Simulation summary

Neutral V_N in MoHfN (space group P3m1, #156) (27-atom cell) was studied in SCAN+rVV10, where its density of states within about 0.4 eV of the Fermi level equals 0.399 states/eV per atom. V_O in GaScBi2O6 (space group P21/c, #14) (site 4e at 0.15 0.19 0.45, in the growth that favours it most) was studied in r2SCAN with HSE06 band edges (remark: further charges may be stable), where its formation energy with Fermi level at valence band top (charge +2) equals -2.57 eV, its formation energy with Fermi level at valence band top (charge +1) equals 0.11 eV, its formation energy with Fermi level at valence band top (charge 0) equals 2.52 eV, its formation energy with Fermi level at valence band top (charge -1) equals 5.35 eV and its formation energy with Fermi level at valence band top (charge -2) equals 7.80 eV. Within r2SCAN+rVV10, CaSb2F12 (space group C2, #5) is found to have an elastic constant (C11) of 29.3 GPa, an elastic constant (C12) of 11.2 GPa, an elastic constant (C13) of 13.7 GPa, an elastic constant (C22) of 29.5 GPa, an elastic constant (C23) of 11.4 GPa and an elastic constant (C33) of 44.6 GPa. Within r²SCAN, Pt2Ni2GeSi (space group P4mm, #99) is found to have an absorption of a small sphere in water (400 to 700 nm) of 15 μm²/μm³ and an absorption of a small sphere in water (700 to 1350 nm) of 4.7 μm²/μm³. Within r2SCAN+rVV10, Np2LiKTe4 (space group Cmcm, #63) is found to have an other spins edge below the valence band top of 1.13 eV and an other spins edge above the conduction band bottom of 0.61 eV. A neutral Ge vacancy (site 1 of 3) in Ca2Pt3PdGe4 (space group P-4m2) (30-atom cell, from the pure elements) was studied in HSE06 (remark: doubtful: it includes the strain energy of another functional's geometry), where its formation energy equals 1.3 eV. NiFe4Ge2 (space group R-3m, #166) was studied in r²SCAN, where its electrons per atom (filled shells, Fe 3d) equals 6.8, its band centre from the Fermi level (filled shells, Fe 3d) equals -2.69 eV, its electrons per atom (filled shells, Ni 3d) equals 8.9, its band centre from the Fermi level (filled shells, Ni 3d) equals -2.29 eV, its electrons per atom (filled shells, Ge 4s) equals 1.5 and its band centre from the Fermi level (filled shells, Ge 4s) equals -9.85 eV. Pr3Si6N11 (space group P4bm, #100) was studied in r²SCAN (remark: 4f levels left out), where its switching barrier upper bound equals 316 meV/atom, its ideal switching field upper bound equals 55.3 MV/cm and its non-polar reference's energy above the crystal equals 316 meV/atom. Within r²SCAN, Sn8PdCa4 (space group Pmm2, #25) is found to have a volume of 27 Å³ per atom. Hf2Si (space group Pnma) was studied in r²SCAN, where its colour CIELAB (L*) equals 78, its colour CIELAB (a*) equals -2, its colour CIELAB (b*) equals 2 and its colour CIELAB (C*) equals 3. Within HSE06, Ga2CdGeN4 (space group I-42m, #121) is found to have a theoretical least direct gap of 2.44 eV and a theoretical band gap with spin-orbit coupling of 2.43 eV. CoSe2 (space group P-3m1) was studied in r2SCAN+rVV10, where its formation energy equals -0.3 eV per atom. Experimentally, CoSe2 (Pa-3) has a formation enthalpy of -92.5 kJ/mol, or -0.32 eV/atom (298.15 K, from cell measurements at 343 to 431 K, electrochemical cell). PdIrLa2 (space group P21/m, #11) was studied in r²SCAN, where its states at Fermi level with spin-orbit coupling equals 0.57 per eV per atom. Within r²SCAN, AuAg3O2 (space group R-3m, #166) is found to have a mean Bader basin volume (Ag) of 20.1 Å³, a mean Bader basin volume (Au) of 24.6 Å³ and a mean Bader basin volume (O) of 10.9 Å³. AgBaF6 (space group R-3m, #166) was studied in PET-MAD-S 1.6 (machine-learned potential), where its lowest optical phonon at the zone centre (negative if imaginary) equals -61.94 cm⁻¹. Ca3Zn3Sb4 (space group I-43d) was studied in r²SCAN, where its formation energy equals -0.7 eV per atom. CuAu3La2 (space group Pmm2, #25) was studied in vdW-DF-C09 (remark: doubtful: it includes the strain energy of another functional's geometry), where its formation energy equals -0.6 eV per atom. AuTe2S (space group P-1, #2) was studied in r2SCAN+rVV10, where its electrons per atom (filled shells, Au 5d) equals 9.6, its band centre from the Fermi level (filled shells, Au 5d) equals -4.52 eV, its electrons per atom (filled shells, Te 5s) equals 1.9, its band centre from the Fermi level (filled shells, Te 5s) equals -11.42 eV, its electrons per atom (filled shells, Te 5p) equals 4.0 and its band centre from the Fermi level (filled shells, Te 5p) equals -3.43 eV. Within DD-RSH-CAM, V_S in RuPS (space group P21/c, #14) is found to have a transition level below conduction band (+2/+1) of 0.91 eV, a transition level above valence band (+1/0) of 0.44 eV, a transition level below conduction band (+1/0) of 0.61 eV, a transition level above valence band (0/-1) of 0.71 eV and a transition level below conduction band (0/-1) of 0.34 eV. Within r²SCAN, CoV3TiZr (space group R3m, #160) is found to have a volume of 15 Å³ per atom. Within MACE-MPA-0 (machine-learned potential), NbHf2TiC4 (space group Pmm2, #25) is found to have a lowest optical phonon at the zone centre (negative if imaginary) of 133.7 cm⁻¹. In2Pt3 (space group P63/mmc, #194) (at 600 K) was studied in r²SCAN (remark: metallic, and in good metals electrons carry most of the heat; the lattice part leaves out scattering by electrons, so may be too high), where its lattice thermal conductivity equals 1.3 W/(m K), its isotopically pure lattice thermal conductivity equals 1.3 W/(m K), its lattice thermal conductivity in 100 nm grains equals 1.1 W/(m K), its lattice thermal diffusivity equals 0.58 mm²/s, its isochoric heat capacity equals 2.18 MJ/(m³ K) and its heat capacity weighted anharmonic linewidth percent of frequency equals 6.1. Within DD-RSH-CAM, In3Al2PSb4 (space group Cm) (+3% shear strain between [010] and [001]) is found to have a theoretical smallest direct gap of 0.756 eV. Within HSE06, Ba6BiSb2As (space group P21/c) is found to have a theoretical least direct gap of 1.19 eV, a theoretical band gap with spin-orbit coupling of 0.92 eV and a theoretical least direct gap with spin-orbit coupling of 0.97 eV.